{"formula": "Zn4SSeTe2", "sg": "Amm2, No. 38", "xc": "r2SCAN50", "unit cell volume [Å³]": 391.7, "number of formula units Z": 2}
{"formula": "empressite (AgTe)", "xc": "GGA-PBE", "unit cell volume [Å³]": 875.1, "number of atoms in the cell": 32, "volume per atom [Å³]": 27.35}